Within HSE, a (010)-oriented VNiGe surface in P21/m (10.1 Å film) (remark: doubtful: it includes the strain energy of another functional's geometry) is found to have a surface formation energy of 2.25 J/m².
Within r2SCAN+SOC, an In dopant on a Sn site (In(Sn)) in Zr6PdSn2 in P31m (1 in 6) (remark: doubtful: it includes the strain energy of another functional's geometry) is found to have a ΔE_sub of 0.71 eV.